Calculated properties

SrCa₂Pd in Pnma was studied in r²SCAN, where its lightness (L*) equals 83, its a* coordinate in CIELAB color space equals -2, its CIELAB b* equals 16 and its CIELAB chroma C* equals 16.